r2SCAN run on Al2Cd3Ag12Mg3 in R-3m, rhombohedral finished: calculated density = 8.29 g/cm3, energy relative to the most stable decomposition products = 17 meV/atom, E_coh = 2.60 eV atom⁻¹, density of states at the Fermi energy = 0.25 per eV per atom